Computed values

According to r2SCAN meta-GGA, Ni13In9 has a volume change on forming from the elements of -14.57 %, a heat of formation of -268.0 kJ/mol, an energy above competing phases of 118.4 kJ/mol, a Young's modulus of 142.500 GPa, a bulk modulus of 141.0 GPa and a shear modulus of 53.5 GPa.